## rocksalt SnTe [#225], Zr substituting for Sn, substitution level 1/16
PBEsol results
remark: doubtful: the moment doesn't fit the electron count, so bands are partly filled on this k-mesh
net spin magnetic moment per cell: 0.550 μ_B
maximum atom-resolved spin moment: 0.301 μ_B

## As2Ba2Cd [#36], hole transport
HSE06 with spin–orbit coupling results
max. power factor/τ (Seebeck magnitude ≥ 100 μV/K, T = 300 K): 3.8 ×10¹⁰ W/(m K² s)

## Ag(111) on Al-ended Ti3AlC2(0001) (312 MAX structure)
r²SCAN+rVV10 results
interface separation energy: 2.39 J/m^2
W_ad (capped at 2γ_metal): 2.39 J/m^2
equilibrium wetting angle θ_eq: 21.7 deg
film–substrate separation: 2.19 Å

## Ca2MgO6Rh [#12]
r²SCAN shifted to the HSE06 gap results
n_∞: 2.98
electronic contribution to the dielectric constant: 8.89
n(589 nm): 3.04
birefringence Δn at long wavelengths: 0.177
refractive-index anisotropy at 589 nm: 0.246
direct absorption onset at α = 1 μm⁻¹: 1.43 eV

## Pt5SiTl [#123]
r2SCAN results
phonon energy at which the cumulative resistivity at 77 K reaches 50% of its total: 8.1 meV

## BiIn4Se3 [#139]
PET-MAD-S 1.6 (machine-learned potential) results
wavenumber of the lowest-lying optical phonon at the Brillouin zone centre (negative if imaginary): -26.59 cm-1

## Dy3Ga9Pd2 [#71]
r2SCAN results
mean Dy Bader volume: 16.9 Å3
mean Pd Bader volume: 19.6 Å3
mean Ga Bader volume: 17.7 Å3

## BiHo [#225]
r²SCAN+rVV10 results
G-modulus: 39.4 GPa
tensile modulus: 97.8 GPa
negative ratio of transverse to axial strain: 0.24
theoretical density: 10.2 g/cm3
hydrostatic bulk modulus: 62.8 GPa
Ranganathan–Ostoja-Starzewski anisotropy index: 1.2

## Al2HfO8Sr3 [#164]
r2SCAN results
conduction-band effective mass: 0.47 m_e

## CaGaZn11 [#12]
r2SCAN results
ratio of absorption cross-section to particle volume for a small sphere suspended in water at wavelengths of 400 to 700 nm: 7.6 μm²/μm³
ratio of absorption cross-section to particle volume for a small sphere suspended in water at wavelengths of 700 to 1350 nm: 2.4 μm²/μm³

## CaNiPt [#74]
r2SCAN results
E_f: -0.7 eV/atom

## In2LuNi [#63]
PBEsol results
atomic volume: 19 Å3/atom

## Si(100) with a monoclinic Ga2O3(100) overlayer
r²SCAN+rVV10 results
work of separation per unit interface area: 1.10 J/m^2
closest approach of atoms across the junction: 1.64 Å
interface dipole: -0.32 eV

## AgMg5Y6 [#65]
r2SCAN results
ratio of absorption cross-section to particle volume for a small sphere suspended in water at wavelengths of 400 to 700 nm: 21 μm²/μm³
ratio of absorption cross-section to particle volume for a small sphere suspended in water at wavelengths of 700 to 1350 nm: 7.3 μm²/μm³

## Ba2GeS4 [#62]
r²SCAN+rVV10 results
rms atomic displacement of barium per Cartesian direction at 298 K: 0.136 Å
rms atomic displacement of germanium per Cartesian direction at 298 K: 0.100 Å
rms atomic displacement of sulfur per Cartesian direction at 298 K: 0.142 Å

## N2Nd4Se3 [#15]
r2SCAN results
electron Fröhlich parameter α_e: 1.76
electron polaron binding energy: 62 meV
polaronic electron mass: 1.2 m_e
hole Fröhlich coupling constant: 1.98
hole-polaron binding energy E_b: 69 meV
hole polaron effective mass: 1.6 m_e

## CuIn4AlSe8 [P-42m]
r²SCAN+rVV10 results
phonon free energy F_ph(50 K): 26 meV per atom
phonon free energy F_ph(100 K): 21 meV per atom
phonon free energy F_ph(200 K): -4 meV per atom
phonon free energy F_ph(298 K): -39 meV per atom
phonon free energy F_ph(600 K): -190 meV per atom
phonon free energy F_ph(1000 K): -449 meV per atom

## elpasolite Cl6Cs2KSc
r²SCAN+rVV10 results
electric field gradient (EFG) V_zz at cesium nuclei: 0.00 ×10²¹ V/m²
electric field gradient (EFG) V_zz at potassium nuclei: 0.00 ×10²¹ V/m²
electric field gradient (EFG) V_zz at scandium nuclei: 0.00 ×10²¹ V/m²
electric field gradient (EFG) V_zz at chlorine nuclei: 4.22 ×10²¹ V/m²
asymmetry parameter of the electric field gradient at Cl: 0.00
Cl NQCC (absolute value): 8.34 MHz

## Pd8Sb2Si [#12]
r2SCAN results
mean Pd Bader volume: 16.6 Å3
mean Si Bader volume: 10.2 Å3
mean Sb Bader volume: 17.1 Å3

## GaN [#160], pressurized to 5 GPa
PBEsol results
wavenumber of the lowest-lying optical phonon at the Brillouin zone centre (negative if imaginary): 86.48 cm-1
⟨ε_∞⟩: 5.837
direction-averaged n(0): 2.416
signed birefringence (n_ε − n_ω): 0.017
lab value: GaN (hexagonal, P63mc) at ambient pressure: electronic permittivity = 5.35 (298 K); GaN (wurtzite, P63mc) at ambient pressure: refractive index = 2.29 (at 1240 nm)

## Br4HgLi2 [#82]
r²SCAN+SOC results
atomic volume: 29 Å3/atom

## Bi2Y [#140]
r²SCAN+rVV10 results
theoretical band gap including spin-orbit coupling: 0.00 eV

## Se5SiY7 [#63]
r2SCAN results
mean Y Bader volume: 17.9 Å3
mean Si Bader volume: 38.3 Å3
mean Se Bader volume: 31.5 Å3

## rhombohedral LaAlO3(0001)/MgF2(101) heterojunction
r²SCAN+rVV10 with HSE06 band edges results
VBM of LaAlO3 relative to MgF2: 2.89 eV
CBM of LaAlO3 relative to MgF2: -1.50 eV

## OsAl2 [I4/mmm]
r²SCAN+D4 results
E_f: -0.6 eV/atom

## CaCu2MgP2 [#164]
r²SCAN+rVV10 results
theoretical density: 4.25 g/cm3
energy relative to competing phases: 34 meV per atom
cohesive energy of the solid: 3.98 eV/atom
density of states at the Fermi energy: 0.05 per eV per atom

## S9Sb8Se3 [#2], conduction electrons
HSE06 results
Seebeck coefficient α for a doping density of 1e+18/cm³ at 600 K: -592 μV K⁻¹
Seebeck coefficient α for a doping density of 1e+19/cm³ at 600 K: -394 μV K⁻¹
Seebeck coefficient α for a doping density of 1e+20/cm³ at 600 K: -198 μV K⁻¹
Seebeck coefficient α for a doping density of 1e+21/cm³ at 600 K: -36 μV K⁻¹

## Bi2Sn2Te5 [P-3m1]
r²SCAN+rVV10 results
percentage of solar radiation absorbed by an opaque slab: 39 %
T_vis of a 10 nm film: 11 %
hyperbolic bandwidth: 0.00 eV
average interband ε₂ between 800 and 2500 nm: 30

## AuInLaMg [#216]
r2SCAN results
ε_2^inter(0.5 eV): 14
ε_2^inter(0.75 eV): 22
ε_2^inter(1 eV): 35
ε_2^inter(1.25 eV): 47
ε_2^inter(1.5 eV): 31
ε_2^inter(2 eV): 14

## N4Nb4O3S [#1]
LDA results
atomic volume: 11 Å3/atom

## As3Cu4O12Pb [#2]
r2SCAN results
logarithmic volume derivative of the magnetic moment: 0.13
hydrostatic bulk modulus: 76.0 GPa

## PtRh2V3 [#123], (110) facet, slab thickness = 5.7 Å
HSE06 results
theoretical E_gap: 0.0 eV